Calculated properties

- Sn2VF6 (space group C2/m): r²SCAN+U+rVV10 electron mass within layers 0.88 m_e, electron density of states mass 0.94 m_e, effective density of conduction states at 300 K 2.3e+19 per cm³, distance to the next conduction band of its spin 0.43 eV, hole mass 9.2 m_e, hole mass within layers 7.7 m_e
- ZrI2 (space group P-1): r²SCAN+rVV10 electron mass within layers 5.6 m_e, electron density of states mass 5.6 m_e, effective density of conduction states at 300 K 3.3e+20 per cm³, distance to the next conduction band of its spin 0.02 eV, hole mass 8.0 m_e, hole mass within layers 5.9 m_e
- PbSe (lead(II) selenide) (space group Cmcm, #63): r²SCAN+rVV10 electron mass within layers 0.43 m_e, electron density of states mass 1.0 m_e, effective density of conduction states at 300 K 2.5e+19 per cm³, distance to the next conduction band 0.42 eV, hole mass 0.23 m_e, hole mass within layers 0.16 m_e; vs measured: PbSe (Fm-3m): hole mass = 0.34 m_e (300 K)
- YScS2Br2 (space group Pmm2, #25): r²SCAN+rVV10 electron mass within layers 1.4 m_e, electron density of states mass 2.3 m_e, effective density of conduction states at 300 K 9e+19 per cm³, distance to the next conduction band 0.41 eV, hole mass 0.83 m_e, hole mass within layers 0.58 m_e
- Cm2Br5 (space group P21/m, #11): r²SCAN+rVV10 electron mass within layers 17 m_e, electron density of states mass 13 m_e, effective density of conduction states at 300 K 1.2e+21 per cm³, distance to the next conduction band of its spin 0.00 eV, hole mass 2.3 m_e, hole mass within layers 2.2 m_e
- NbSe2IBr (space group P-1, #2): r²SCAN+rVV10 electron mass within layers 0.95 m_e, electron density of states mass 2.2 m_e, effective density of conduction states at 300 K 8.1e+19 per cm³, distance to the next conduction band 0.54 eV, hole mass 1.9 m_e, hole mass within layers 2.6 m_e
- luneburgite Mg3[BPO4(OH)3]2·6H2O: r²SCAN+rVV10 electron mass within layers 0.52 m_e, electron density of states mass 0.52 m_e, effective density of conduction states at 300 K 9.4e+18 per cm³, distance to the next conduction band 1.58 eV, hole mass 16 m_e, hole mass within layers 16 m_e